Calculated properties

CsCO [I4/mmm, no. 139] by r²SCAN -> electric field gradient Vzz at Cs 4.10 ×10²¹ V/m², quadrupole asymmetry parameter for cesium 0.00, magnitude of CQ(Cs) 0.340 MHz, maximum cesium nuclear quadrupole resonance (NQR) frequency 0.073 MHz, electric field gradient Vzz at C 0.56 ×10²¹ V/m², quadrupole asymmetry parameter for carbon 0.00